Crystal  Space group  Method  Result
Mg4SSe3  Pmm2  PET-OMat-S+D3(BJ) (machine-learned potential)  unit cell volume (8 atoms) 199.3 Å³
Cr2GeC MAX phase  P63/mmc  DFT (PBEsol)  unit cell volume (8 atoms) 86.80 Å³
cubic caesium germanium bromide  -  PET-OMat-S (machine-learned potential)  unit cell volume 177.2 Å³; number of formula units Z 1
Li$_2$BaGeSTeSe$_2$  Cm  DFT (r2SCAN)  unit cell volume (Z = 2) 427.0 Å³